crystal & system & method & cleaving energy [J/m^2] \\
\hline
rhombohedral bismuth iodide & 2D sheet, number of layers: 2 & SevenNet-0+D3(BJ) (machine-learned potential) & 0.2 \\